DFT results

According to r2SCAN, CaIrAl2 (Cmcm) has an ε″ (interband, 0.5 eV) of 47, an ε″ (interband, 0.75 eV) of 34, an ε″ (interband, 1 eV) of 23, an ε″ (interband, 1.25 eV) of 21, an ε″ (interband, 1.5 eV) of 20 and an ε″ (interband, 2 eV) of 8.6.